Simulation summary

[DFT-r2SCAN] O4Pr4Se3 (Amm2), at 300 K: cubic anharmonic force as a percentage of the harmonic force at classical thermal displacements = 17, four-phonon share of heat-carrying phonon scattering in per cent = 6, off-diagonal contribution to lattice thermal conductivity in percent = 4
[r²SCAN+rVV10] iron(II) sulfide (FeS) (Cmme), at 300 K: cubic anharmonic force as a percentage of the harmonic force at classical thermal displacements = 20, four-phonon share of heat-carrying phonon scattering in per cent = 21, off-diagonal contribution to lattice thermal conductivity in percent = 0.00
[DFT-r2SCAN] GaReSi (P4/nmm), at 300 K: cubic anharmonic force as a percentage of the harmonic force at classical thermal displacements = 11, four-phonon share of heat-carrying phonon scattering in per cent = 6, off-diagonal contribution to lattice thermal conductivity in percent = 1
[DFT-r2SCAN] MnS4Sc2 (C2/m), at 300 K: cubic anharmonic force as a percentage of the harmonic force at classical thermal displacements = 18, four-phonon share of heat-carrying phonon scattering in per cent = 8, off-diagonal contribution to lattice thermal conductivity in percent = 7
[DFT-r2SCAN] MgO6RuSb (P42nm), at 600 K: cubic anharmonic force as a percentage of the harmonic force at classical thermal displacements = 20, four-phonon share of heat-carrying phonon scattering in per cent = 6, off-diagonal contribution to lattice thermal conductivity in percent = 6
[r²SCAN+U] B3CoLaO7 (Cmme), at 300 K: cubic anharmonic force as a percentage of the harmonic force at classical thermal displacements = 11, four-phonon share of heat-carrying phonon scattering in per cent = 6, off-diagonal contribution to lattice thermal conductivity in percent = 6
[r²SCAN+U] LiFeGe2O6 (C2/c), at 600 K: cubic anharmonic force as a percentage of the harmonic force at classical thermal displacements = 22, four-phonon share of heat-carrying phonon scattering in per cent = 20, off-diagonal contribution to lattice thermal conductivity in percent = 23
[r²SCAN+rVV10] scandium oxyiodide (ScOI) (C2/m), at 600 K: cubic anharmonic force as a percentage of the harmonic force at classical thermal displacements = 21, four-phonon share of heat-carrying phonon scattering in per cent = 20, off-diagonal contribution to lattice thermal conductivity in percent = 14
[r²SCAN+U] GaIn2O6V (R3), at 300 K: cubic anharmonic force as a percentage of the harmonic force at classical thermal displacements = 16, four-phonon share of heat-carrying phonon scattering in per cent = 4, off-diagonal contribution to lattice thermal conductivity in percent = 6
[r²SCAN+U] CrGe2NaO6 (C2/c), at 300 K: cubic anharmonic force as a percentage of the harmonic force at classical thermal displacements = 15, four-phonon share of heat-carrying phonon scattering in per cent = 15, off-diagonal contribution to lattice thermal conductivity in percent = 12
[DFT-r2SCAN] HoS3Sc (Pnma), at 300 K: cubic anharmonic force as a percentage of the harmonic force at classical thermal displacements = 16, four-phonon share of heat-carrying phonon scattering in per cent = 17, off-diagonal contribution to lattice thermal conductivity in percent = 15
[DFT-r2SCAN] AlGaSe4Zn (I-4), at 600 K: cubic anharmonic force as a percentage of the harmonic force at classical thermal displacements = 25, four-phonon share of heat-carrying phonon scattering in per cent = 14, off-diagonal contribution to lattice thermal conductivity in percent = 2
[DFT-r2SCAN] Nb4AlC3 (P63/mmc), at 300 K: cubic anharmonic force as a percentage of the harmonic force at classical thermal displacements = 12, four-phonon share of heat-carrying phonon scattering in per cent = 17, off-diagonal contribution to lattice thermal conductivity in percent = 0.00
[DFT-r2SCAN] A-type yttrium oxide (P-3m1), at 300 K: cubic anharmonic force as a percentage of the harmonic force at classical thermal displacements = 14, four-phonon share of heat-carrying phonon scattering in per cent = 13, off-diagonal contribution to lattice thermal conductivity in percent = 6
[r²SCAN+rVV10] Ba3SrCa2Te6 (C2/m), at 300 K: cubic anharmonic force as a percentage of the harmonic force at classical thermal displacements = 20, four-phonon share of heat-carrying phonon scattering in per cent = 10, off-diagonal contribution to lattice thermal conductivity in percent = 4
[r²SCAN+U] V3O2F5 (Immm), at 600 K: cubic anharmonic force as a percentage of the harmonic force at classical thermal displacements = 24, four-phonon share of heat-carrying phonon scattering in per cent = 20, off-diagonal contribution to lattice thermal conductivity in percent = 11
[DFT-r2SCAN] Cr3NiS6 (R-3), at 300 K: cubic anharmonic force as a percentage of the harmonic force at classical thermal displacements = 17, four-phonon share of heat-carrying phonon scattering in per cent = 7, off-diagonal contribution to lattice thermal conductivity in percent = 4
[DFT-r2SCAN] Ba2NdO6Ru (C2/m), at 300 K: cubic anharmonic force as a percentage of the harmonic force at classical thermal displacements = 15, four-phonon share of heat-carrying phonon scattering in per cent = 19, off-diagonal contribution to lattice thermal conductivity in percent = 18
[r²SCAN+rVV10] Ba5In4S7Te4 (Imm2), at 600 K: cubic anharmonic force as a percentage of the harmonic force at classical thermal displacements = 29, four-phonon share of heat-carrying phonon scattering in per cent = 20, off-diagonal contribution to lattice thermal conductivity in percent = 22
[DFT-r2SCAN] Ca6S5Se (C2/m), at 300 K: cubic anharmonic force as a percentage of the harmonic force at classical thermal displacements = 17, four-phonon share of heat-carrying phonon scattering in per cent = 10
[DFT-r2SCAN] BeK2O2 (P21/c), at 300 K: cubic anharmonic force as a percentage of the harmonic force at classical thermal displacements = 19, four-phonon share of heat-carrying phonon scattering in per cent = 25, off-diagonal contribution to lattice thermal conductivity in percent = 44
[r²SCAN+U] modified pyrochlore F6Fe2Rb, at 300 K: cubic anharmonic force as a percentage of the harmonic force at classical thermal displacements = 23, four-phonon share of heat-carrying phonon scattering in per cent = 14, off-diagonal contribution to lattice thermal conductivity in percent = 44
[r²SCAN+rVV10] NaPaRb2Te4 (P2/m), at 300 K: cubic anharmonic force as a percentage of the harmonic force at classical thermal displacements = 24, four-phonon share of heat-carrying phonon scattering in per cent = 14, off-diagonal contribution to lattice thermal conductivity in percent = 8
[DFT-r2SCAN] Sr3Ga3TaSi2O14 (P321), at 300 K: cubic anharmonic force as a percentage of the harmonic force at classical thermal displacements = 15, four-phonon share of heat-carrying phonon scattering in per cent = 14, off-diagonal contribution to lattice thermal conductivity in percent = 27
[r²SCAN+rVV10] PbTe2 (Pa-3), at 300 K: cubic anharmonic force as a percentage of the harmonic force at classical thermal displacements = 28, four-phonon share of heat-carrying phonon scattering in per cent = 17, off-diagonal contribution to lattice thermal conductivity in percent = 37
[DFT-r2SCAN] O4ScY (Cm), at 300 K: cubic anharmonic force as a percentage of the harmonic force at classical thermal displacements = 17, four-phonon share of heat-carrying phonon scattering in per cent = 3, off-diagonal contribution to lattice thermal conductivity in percent = 2
[r²SCAN+rVV10] Au3Nd3Sb4 (I-43d), at 600 K: cubic anharmonic force as a percentage of the harmonic force at classical thermal displacements = 27, four-phonon share of heat-carrying phonon scattering in per cent = 8, off-diagonal contribution to lattice thermal conductivity in percent = 17
[r²SCAN+rVV10] As2STe2 (P-1), at 600 K: cubic anharmonic force as a percentage of the harmonic force at classical thermal displacements = 27, four-phonon share of heat-carrying phonon scattering in per cent = 19, off-diagonal contribution to lattice thermal conductivity in percent = 18
[DFT-r2SCAN] Bi2HoIO4 (P4/mmm), at 600 K: cubic anharmonic force as a percentage of the harmonic force at classical thermal displacements = 22, four-phonon share of heat-carrying phonon scattering in per cent = 19, off-diagonal contribution to lattice thermal conductivity in percent = 12
[DFT-r2SCAN] Ga2GeS (I-42d), at 600 K: cubic anharmonic force as a percentage of the harmonic force at classical thermal displacements = 25, four-phonon share of heat-carrying phonon scattering in per cent = 15, off-diagonal contribution to lattice thermal conductivity in percent = 6
[DFT-r2SCAN] InS6Sc3 (R3), at 300 K: cubic anharmonic force as a percentage of the harmonic force at classical thermal displacements = 19, four-phonon share of heat-carrying phonon scattering in per cent = 6, off-diagonal contribution to lattice thermal conductivity in percent = 10
[DFT-r2SCAN] M-fergusonite samarium niobate, at 600 K: cubic anharmonic force as a percentage of the harmonic force at classical thermal displacements = 20, four-phonon share of heat-carrying phonon scattering in per cent = 19, off-diagonal contribution to lattice thermal conductivity in percent = 26